First-principles data

With r2SCAN+rVV10, we obtain for Pm-3m NbRh3 (100) on an I4_1/a CaZnF4 (001) substrate (remark: this method failed a lab check: work of separation) a work of separation of 1.76 J/m².
With GFN1-xTB (tight binding), we obtain for SnGeSi6 (space group Pmm2, orthorhombic) (1 GPa) a lowest optical phonon at the zone centre (negative if imaginary) of 43.99 cm⁻¹.
Calculations on Zr5FeSb2 (space group I4/mcm, tetragonal) with r²SCAN yield a formation energy of -0.58 eV per atom.
Calculations on Ta2Nb2Mn (space group I4/mmm) with r²SCAN yield a field gradient Vzz (Ta) of 2.56 ×10²¹ V/m², a field gradient's asymmetry (Ta) of 0.00, a quadrupole coupling size (Ta) of 196 MHz, a highest NQR line (Ta) of 42.0 MHz, a field gradient Vzz (Nb) of 2.35 ×10²¹ V/m² and a field gradient's asymmetry (Nb) of 0.00.
With r²SCAN, we obtain for melilite-type Sr2MgSi2O7 (remark: signs depend on the cell's orientation) an electrons' part of the Pockels coefficient (r41) of 0.01 pm/V and an electrons' part of the Pockels coefficient (r63) of 0.01 pm/V.
Calculations on HgGe2Br4 (space group Cm, monoclinic) with r2SCAN+rVV10 yield a volume of 31.8 Å³ per atom.
With SCAN, we obtain for defect chalcopyrite HgIn2Te4 a formation energy of -0.34 eV per atom.
With r2SCAN with HSE06 band edges, we obtain for substitutional Li on the Sr site in SrMgP3O2N5 (space group P2_1/c, monoclinic) (remark: further charges may be stable) a transition level above valence band (0/-1) of 1.05 eV and a transition level below conduction band (0/-1) of 4.56 eV.